Calculated properties

We ran r2SCAN on AgTa<sub>2</sub>F<sub>11</sub> in Ibam and found that its average net Bader charge per Ag atom is 0.90 e, its average net Bader charge per Ta atom is 3.29 e and its average net Bader charge per F atom is -0.68 e.
We ran r2SCAN on SrAgZnGa2 in I-4m2 and found that its average net Bader charge per Sr atom is 1.39 e, its average net Bader charge per Ag atom is -0.56 e, its average net Bader charge per Zn atom is -0.14 e and its average net Bader charge per Ga atom is -0.34 e.